Q: What does r2SCANh give for ordered Mg0.5Zn0.5Te in No. 26?
A: The calculated direct gap Eg,dir is 2.688 eV.

Q: What does r2SCAN+rVV10 give for K3RuBr6 in No. 14?
A: The energy above the hull (EAH) is 35 meV/atom, the cohesive energy of the solid is 3.16 eV per atom and the density ρ is 3.70 g/cm³.

Task: estimate the r2SCAN+U result for Rb2KMoF6 in No. 225.
Answer: electric field gradient (EFG) Vzz at rubidium nuclei 0.00 ×10²¹ V/m², electric field gradient (EFG) Vzz at potassium nuclei 0.00 ×10²¹ V/m², electric field gradient (EFG) Vzz at molybdenum nuclei 0.00 ×10²¹ V/m², electric field gradient (EFG) Vzz at fluorine nuclei 5.81 ×10²¹ V/m² and ηQ(F) 0.00

Task: estimate the r²SCAN result for Mg3MoPd12 in P4/mmm.
Answer: L* value 82, a* value 2, b* value -1 and CIELAB chroma C* 2

Q: What does r²SCAN give for the (100) surface of YZr4N4 in I4/m (ending in half a plane of Y over ZrN)?
A: The workfunction is 2.67 eV.

Task: estimate the r2SCAN+SOC result for the (111) MgPt3 surface in No. 221 (thickness t = 11.3 Å).
Answer: workfunction 4.87 eV

Task: estimate the r2SCAN+rVV10 shifted to the HSE06 gap result for Na2CrPa2Se6 in No. 2.
Answer: calculated energy difference ΔE (absorption onset minus band gap) 0.02 eV, photon energy at which the direct absorption coefficient reaches 10 μm⁻¹ 3.43 eV, linear absorption coefficient (direct transitions, 589 nm) 5.2 per μm and ideal solar conversion efficiency of a 0.5 micron thick PV cell without phonon-assisted absorption 20.8 %

Task: estimate the r2SCAN+rVV10 result for Ni2TaPO7 in No. 8 (remark: not the ground state).
Answer: highest spin magnetic moment among all atomic sites 1.703 μ_B

Q: What does r²SCAN give for Ca3Si4 in No. 176?
A: The mean Ca Bader volume is 14.4 Å³ and the mean Si Bader volume is 28.3 Å³.

Task: estimate the r2SCAN shifted to the HSE06 gap result for Na5CuO2(CO3) in No. 25.
Answer: photon energy at which the direct absorption coefficient reaches 1 μm⁻¹ 3.79 eV, calculated energy difference ΔE (absorption onset minus band gap) 0.54 eV, photon energy at which the direct absorption coefficient reaches 10 μm⁻¹ 4.90 eV, linear absorption coefficient (direct transitions, 589 nm) 0.00 per μm and ideal solar conversion efficiency of a 0.5 micron thick PV cell without phonon-assisted absorption 0.5 %

Task: estimate the r²SCAN result for ZnInGaO4 in R3m.
Answer: bulk modulus B 181 GPa

Q: What does r²SCAN give for ZrTeO5 in No. 15?
A: The electric field gradient (EFG) Vzz at zirconium nuclei is -13.6 ×10²¹ V/m², the ηQ(Zr) is 0.16, the absolute value of eQV_zz/h at the zirconium nucleus is 58.0 MHz, the highest-frequency Zr NQR line is 17.3 MHz, the electric field gradient (EFG) Vzz at tellurium nuclei is 20.9 ×10²¹ V/m² and the ηQ(Te) is 0.53.

Q: What does r²SCAN give for a neutral zinc antisite on the scandium site (ZnSc) in ScZn2Ge in No. 123 (32-site supercell, all Δμ = 0 relative to the elemental phases)?
A: The ΔEf is 3.28 eV.

Q: What does PBEsol give for ordered Ga0.5Al0.5As in No. 156 (+1% biaxial strain parallel to (0001))?
A: The frequency of the lowest Γ-point optical mode (negative values denote imaginary frequencies) is 61.69 cm^-1, the mean phonon thermal conductivity κph at a temperature of 300 K is 33.33 W m⁻¹ K⁻¹, the basal-plane (⊥ c) lattice thermal conductivity at T = 300 K is 35.26 W m⁻¹ K⁻¹ and the mean phonon thermal conductivity κph at 300 K, excluding phonon-isotope scattering is 33.78 W m⁻¹ K⁻¹.
Measurements on unstrained Ga0.5Al0.5As (alloy, F-43m) find a thermal conductivity of 11 W/(m K) (alloy).

Q: What does a dielectric-dependent hybrid + spin-orbit coupling give for the LaAl0.5Sc0.5O3–SrZr0.5Sn0.5O3 heterointerface, strained to GdScO3 (001)?
A: The valence band offset (LaAl0.5Sc0.5O3 relative to SrZr0.5Sn0.5O3) is 0.674 eV, the calculated bandgap of LaAl0.5Sc0.5O3 is 6.295 eV and the calculated bandgap of SrZr0.5Sn0.5O3 is 6.879 eV.

Q: What does PET-OMAD-S (machine-learned potential) give for Li3TaSe4 in No. 121?
A: The atomic volume is 24.6 Å³/atom.